DFT results

Crystal & Space group & Theory & Bulk modulus K calculated with AFQMC [GPa] & AFQMC equilibrium volume [Å^3/atom] & AFQMC volume correction [%] \\
\hline
TlO(OH) & Pmn21 & AFQMC on the volume (with the RPA's size correction) & 119.4 & 11.08 & -1.9 \\